Calculated properties

Ru$_{4}$VSi$_{3}$ (space group P4/mmm), (100) facet, slab: large by RPBE → adsorption energy of atomic hydrogen at the GGA-RPBE level -0.50 eV, OOH adsorption energy (RPBE) 2.534 eV, RPBE adsorption energy difference ΔE_H − ΔE_OOH -3.03 eV
Zr$_{2}$MgN$_{3}$ (space group Pnma), (010) facet by RPBE → adsorption energy of atomic hydrogen at the GGA-RPBE level 0.28 eV
Bi$_{2}$SnHg (space group I$\bar{4}$2d), (101) facet by RPBE (remark: relaxed again to a volume 11% larger than its try's) → adsorption energy of atomic hydrogen at the GGA-RPBE level 0.08 eV
CuTaTi (space group P4/nmm), (001) facet by RPBE → adsorption energy of atomic hydrogen at the GGA-RPBE level -0.46 eV, OH adsorption energy (RPBE) -0.811 eV, RPBE adsorption energy difference ΔE_H − ΔE_OH 0.35 eV
AuMgTm (space group P$\bar{6}$2m), (11$\bar{2}$1) facet by RPBE → adsorption energy of atomic hydrogen at the GGA-RPBE level -0.74 eV
Zr$_{6}$ON (space group R32) by RPBE → adsorption energy of atomic hydrogen at the GGA-RPBE level -1.04 eV
GaReGe (space group P4/nmm), (110) facet, slab: large by RPBE → adsorption energy of atomic hydrogen at the GGA-RPBE level -0.696 eV